Computed values

[the study of a defect (r2SCAN+rVV10, against HSE06's band edges)] Ag2HgSiTe4 (I-4, no. 82), H_{i}: defect formation enthalpy at mid-gap EF under the growth conditions most favourable to the defect = 1.47 eV
[the study of a defect (r2SCAN+rVV10, against HSE06's band edges, with one trapped carrier's self-interaction removed)] MgIn2Se4 (I-4, no. 82), Cd_{In}: defect formation enthalpy at mid-gap EF under the growth conditions most favourable to the defect = 0.78 eV
[the study of a defect (r2SCAN+rVV10, against HSE06's band edges)] MgBeTe2 (I-42d, no. 122), Zn_{i}: defect formation enthalpy at mid-gap EF under the growth conditions most favourable to the defect = 2.45 eV, interstitial formation energy at mid-gap (elemental reference) = 2.31 eV
[the study of a defect (r2SCAN, against HSE06's band edges)] Zn3BeSe4 (P-43m, no. 215), W_{Zn}: defect formation enthalpy at mid-gap EF under the growth conditions most favourable to the defect = 3.79 eV